Mg6Ir2Au (No. 164) / DFT-r2SCAN / states at the Fermi level: 0.40 per eV per atom
ZnCoF4 (No. 15) / r²SCAN+U / magnetic moment: 0.00 μB/atom
Mg3Al2Se6 (No. 146) / PET-OMat-S (machine-learned potential) / shear modulus (Hill average): 17.55 GPa / Young's modulus (Hill average): 45.10 GPa / elastic constant C11: 60.45 GPa / elastic constant C12: 27.35 GPa / elastic constant C13: 18.09 GPa / elastic constant C33: 66.37 GPa
Mg6IrV11O36 (No. 8) / DFT-r2SCAN (remark: the magnetic order is undecided) / magnetic moment: 0.04 μB/atom
Sr4In3 (No. 15) / DFT-r2SCAN / volume: 39.0 Å³/atom
AlN/In0.0625Al0.8125Ga0.125N on AlN(10−10) / HSE06+SOC / electron barrier from the first layer into the second: -0.584 eV / calculated first layer's gap: 5.635 eV / calculated second layer's gap: 4.777 eV
β-MnS / RPBE / TO phonon at Γ: 264 cm⁻¹
Sr6Y2Al4O15 (C2), holes / HSE06+SOC (remark: The holes are so heavy that they may hop rather than move in bands, which the calculation assumes) / highest power factor over relaxation time (300 K): 4.1 ×10¹⁰ W/(m K² s) / highest power factor over relaxation time (600 K): 5.1 ×10¹⁰ W/(m K² s) / highest power factor over relaxation time (900 K): 5.5 ×10¹⁰ W/(m K² s)
Ti2AgB2 (No. 65) / DFT-PBEsol / lowest optical phonon at the zone centre (negative if imaginary): 153.6 cm⁻¹
SrLaAu (No. 63) / DFT-r2SCAN / field gradient Vzz (Sr): 1.25 ×10²¹ V/m² / field gradient's asymmetry (Sr): 0.47 / quadrupole coupling size (Sr): 9.21 MHz / highest NQR line (Sr): 1.51 MHz / field gradient's asymmetry (La): 0.99
BiCrI6 (No. 5) / DD-RSH-CAM / magnetic moment: 0.38 μB/atom
Ra2NiF6 (No. 139) / r²SCAN+U / nearest neighbours (Ni–F): 1.94 Å / nearest neighbours (Ra–F): 2.68 Å
ordered CoSb0.25As0.75 (No. 6) / DFT-r2SCAN / magnetisation: 0.004 T / spin polarisation at Fermi level: -1 %
Sc2Cu2Zn15 (No. 166) / DFT-r2SCAN / magnetic moment: 0.00 μB/atom
KZn2(HPO4)(PO4) (No. 2) / DFT-r2SCAN / hole mass (at 15° from the normal to the ac plane): 3.6 m_e / hole mass (at 10° from a): 10 m_e
PbTiO3 (C2/c), Ni on Ti's site, site 4e at 0 0.7 0.25, in the growth that favours it most / r²SCAN with HSE06 band edges (remark: further charges may be stable) / formation energy with Fermi level at valence band top (charge -2): 4.42 eV / formation energy with Fermi level at valence band top (charge -3): 8.11 eV / formation energy with Fermi level at valence band top (charge -4): 11.39 eV
HfSnSe4 (No. 10) / SevenNet-0 (machine-learned potential) (remark: doubtful: it includes the strain energy of another functional's geometry) / formation energy: -0.85 eV/atom
Ba3SrTc2N6 (No. 164) / r²SCAN+SOC / r2SCAN gap with the coupling: 1.67 eV
BaBi2O6 (No. 162), cobalt incorporated on the bismuth sublattice / r²SCAN with HSE06 band edges (remark: further charges may be stable) / zero phonon line (electron capture at charge +1): 1.65 eV / relaxation energy (electron capture at charge +1): 0.60 eV / mean phonon energy (electron capture at charge +1): 55 meV / lower bound on the Huang Rhys factor (electron capture at charge +1): 11.0 / classical barrier to nonradiative capture (electron capture at charge +1): 0.46 eV / emission peak if radiative (electron capture at charge +1): 1.05 eV
LiBaPuO3 (No. 11) / DFT-r2SCAN / formation energy: -2.84 eV/atom
cubic Ge(100)/orthorhombic MgB7(010) stack / r²SCAN+rVV10 / work of separation: 2.15 J/m² / shortest distance across: 2.09 Å / interface dipole: 0.95 eV
MgNiIr2 (C2/m) / DFT-r2SCAN / Curie temperature: 259 K / mean field temperature: 356 K / Curie Weiss temperature: 356 K / magnon bandwidth: 259 meV
NdFe3(BO3)4 (R32), (10-11) surface, ending in O over O and Fe, from the bulk band edges / r²SCAN+U (remark: 4f levels left out) / surface electron affinity: 4.75 eV
AgCuAl2Te4 (I-4), electrons / HSE06+SOC / Seebeck coefficient at 300 K (doping 1e+18 per cm³): -256 μV/K / Seebeck coefficient at 300 K (doping 1e+19 per cm³): -101 μV/K / Seebeck coefficient at 300 K (doping 1e+20 per cm³): -68 μV/K / Seebeck coefficient at 300 K (doping 1e+21 per cm³): -54 μV/K